Calculated properties

According to r²SCAN+rVV10, C12H38B4N2O6 [P-1] has a Vzz at the N nucleus of -4.03 ×10²¹ V/m², an EFG asymmetry (N) of 0.19, a N quadrupolar coupling constant CQ (absolute value) of 1.99 MHz and a highest zero-field quadrupole resonance frequency of the N nuclei of 1.59 MHz.